Simulation summary

Hf₂CoSb in No. 11 by HSEsol => calculated band gap 0.00 eV